Calculated properties

[r2SCAN meta-GGA] Ag3AlS3 (space group P21/c): me* = 0.25 mₑ
[r²SCAN+rVV10] Cs2In3Cl5 (space group #12): me* = 1.10 mₑ
[HSE12s] TlSnSbBr6 (space group #149): me* = 0.47 mₑ
[r²SCAN+rVV10] Ag2SiTe2S (space group #36): me* = 0.21 mₑ
[DFT (PBEsol)] CsLiTe (space group #187): me* = 0.28 mₑ
[r2SCAN meta-GGA] Sr2Ca(BO3)2 (space group #12): me* = 0.62 mₑ
[MGGAC] Na3BiS4 (space group #217): me* = 0.83 mₑ
[r2SCAN meta-GGA] K3ScNp2O9 (space group #164): me* = 4.70 mₑ
[r²SCAN+rVV10] Na2La2PaSe6 (space group C2/m): me* = 2.60 mₑ
[r²SCAN+rVV10] CsRb2K2P4 (space group #12): me* = 0.89 mₑ
[r²SCAN+rVV10] C13H16FNO (space group #4): me* = 6.50 mₑ
[r2SCAN meta-GGA] Sr3CuTa2O9 (space group #12): me* = 4.70 mₑ